DFT results

Th$_{2}$Ga intermetallic (I4/mcm, tetragonal)
functional: r2SCAN+rVV10
elongation of the Wulff polyhedron: 1
flatness of the crystal's equilibrium form: 1.04
mean specific surface energy of the Wulff polyhedron: 1.46 J/m2
formation energy ΔE$_{f}$ for a 5 nm crystallite: -0.100 eV atom⁻¹
Wulff shape sphericity Ψ: 0.97
{001} Wulff area fraction: 1.3 %

KSb2Se4 (P-1)
functional: r2SCAN+rVV10
elongation of the Wulff polyhedron: 1.17
flatness of the crystal's equilibrium form: 1.348
fractional area of the dominant set of symmetry-equivalent faces on the Wulff polyhedron: 23 %
mean specific surface energy of the Wulff polyhedron: 0.29 J/m2
formation energy ΔE$_{f}$ for a 5 nm crystallite: -0.504 eV atom⁻¹
Wulff shape sphericity Ψ: 0.89

Sn$_{2}$Se$_{3}$ (tin sesquiselenide) (R$\bar{3}$m, rhombohedral)
functional: r2SCAN+rVV10
elongation of the Wulff polyhedron: 1
flatness of the crystal's equilibrium form: 2.26
fractional area of the dominant set of symmetry-equivalent faces on the Wulff polyhedron: 42 %
mean specific surface energy of the Wulff polyhedron: 0.28 J/m2
formation energy ΔE$_{f}$ for a 5 nm crystallite: -0.364 eV atom⁻¹
Wulff shape sphericity Ψ: 0.83

GeSiO4 (I-4)
functional: r2SCAN
remark: with most of the surface rearranged
elongation of the Wulff polyhedron: 1.344
flatness of the crystal's equilibrium form: 1
mean specific surface energy of the Wulff polyhedron: 1.35 J/m2
formation energy ΔE$_{f}$ for a 5 nm crystallite: -2.201 eV atom⁻¹

La$_{4}$B$_{6}$O$_{15}$ (C2/c, monoclinic)
functional: r2SCAN
elongation of the Wulff polyhedron: 1.398
flatness of the crystal's equilibrium form: 1.3
fractional area of the dominant set of symmetry-equivalent faces on the Wulff polyhedron: 36 %
mean specific surface energy of the Wulff polyhedron: 0.83 J/m2
formation energy ΔE$_{f}$ for a 5 nm crystallite: -3.099 eV atom⁻¹
Wulff shape sphericity Ψ: 0.86

Ta$_{3}$Ga$_{2}$ intermetallic (P4/mbm, tetragonal)
functional: r2SCAN+rVV10
elongation of the Wulff polyhedron: 1
flatness of the crystal's equilibrium form: 1.011
fractional area of the dominant set of symmetry-equivalent faces on the Wulff polyhedron: 57 %
mean specific surface energy of the Wulff polyhedron: 2.80 J/m2
formation energy ΔE$_{f}$ for a 5 nm crystallite: -0.023 eV atom⁻¹
Wulff shape sphericity Ψ: 0.96

Sc$_{3}$MoN$_{4}$ (scandium molybdenum nitride) (P2/c, monoclinic)
functional: r2SCAN
elongation of the Wulff polyhedron: 1.001
flatness of the crystal's equilibrium form: 1.05
fractional area of the dominant set of symmetry-equivalent faces on the Wulff polyhedron: 66 %
mean specific surface energy of the Wulff polyhedron: 1.44 J/m2
formation energy ΔE$_{f}$ for a 5 nm crystallite: -1.632 eV atom⁻¹
Wulff shape sphericity Ψ: 0.81